{"formula": "Mn2NaO6Sc", "sg": "No. 11", "xc": "r2SCAN", "total spin moment [μB per formula unit]": 0.00}
{"formula": "SnSi3S8", "sg": "P-4", "xc": "r2SCAN", "total spin moment [μB per formula unit]": 0.00}
{"formula": "Hf3AlB8", "sg": "P6/mmm", "xc": "r2SCAN", "total spin moment [μB per formula unit]": 0.00}
{"formula": "Ga2InSc3", "sg": "No. 123", "xc": "r2SCAN", "total spin moment [μB per formula unit]": 0.00}
{"formula": "CsLiMgCl4", "sg": "P63", "xc": "r2SCAN", "total spin moment [μB per formula unit]": 0.00}
{"formula": "Ga2Ge7", "sg": "No. 53", "xc": "r2SCAN", "total spin moment [μB per formula unit]": 0.00}
{"formula": "Nb7O40ReRhTa7", "sg": "No. 1", "xc": "r2SCANh", "total spin moment [μB per formula unit]": 0.00}
{"formula": "CGaLaTi2", "sg": "No. 123", "xc": "HSE06", "remark": "another spin order may be lower", "total spin moment [μB per formula unit]": 2.23}
{"formula": "GeSb2Se4", "sg": "No. 160", "xc": "r2SCAN+D4", "total spin moment [μB per formula unit]": 0.00}
{"formula": "Li5Ni3O8", "sg": "Cm", "xc": "r2SCANh", "total spin moment [μB per formula unit]": 0.00}
{"formula": "Ba2Fe3O9Sr", "sg": "No. 164", "xc": "HSE06", "remark": "another spin order may be lower", "total spin moment [μB per formula unit]": 12.0}
{"formula": "Fe14O15", "sg": "No. 2", "xc": "r2SCAN+U", "total spin moment [μB per formula unit]": 0.00}
{"formula": "AuCl2Rb", "sg": "No. 140", "xc": "r2SCAN+rVV10", "total spin moment [μB per formula unit]": 0.00}
{"formula": "LaScY", "sg": "No. 107", "xc": "r2SCAN", "total spin moment [μB per formula unit]": 0.8}
{"formula": "Ni2Pt", "sg": "No. 139", "xc": "r2SCAN", "total spin moment [μB per formula unit]": 1.87}
{"formula": "Po4ScTe2Zr2", "sg": "No. 12", "xc": "r2SCAN+rVV10", "total spin moment [μB per formula unit]": 0.00}
{"formula": "GdBe2GeSi", "sg": "I4mm", "xc": "r2SCAN", "total spin moment [μB per formula unit]": 0.00}
{"formula": "defect chalcopyrite cadmium gallium selenide", "sg": "No. 82", "xc": "r2SCAN+rVV10", "total spin moment [μB per formula unit]": 0.00}
{"formula": "As2CuK3Rb2", "sg": "No. 194", "xc": "r2SCAN", "total spin moment [μB per formula unit]": 0.00}
{"formula": "B8Ba23O24PbSb8", "sg": "No. 156", "xc": "r2SCAN", "total spin moment [μB per formula unit]": 0.00}
{"formula": "BiCrO3", "sg": "C2/c", "xc": "r2SCAN+U", "total spin moment [μB per formula unit]": 0.00}
{"formula": "N6Ta3Y", "sg": "No. 11", "xc": "PBEsol", "total spin moment [μB per formula unit]": 0.00}
{"formula": "La6AgTe8", "sg": "R-3", "xc": "r2SCAN+rVV10", "total spin moment [μB per formula unit]": 0.70}
{"formula": "EuO3S", "sg": "No. 11", "xc": "r2SCAN+rVV10", "remark": "the magnetic order is undecided", "total spin moment [μB per formula unit]": 7.0}